orthorhombic TiBaO3 (Amm2), C_O, 4e (0.5, 0.24, 0.27), under optimal growth conditions for forming this defect by r2SCAN with HSE06 band edges (remark: By its imaginary polar vibration the perfect crystal would distort at 0 K, and these numbers are for the undistorted form) => formation energy with Fermi level at valence band top (charge -1) 6.46 eV, formation energy with Fermi level at valence band top (charge -2) 9.04 eV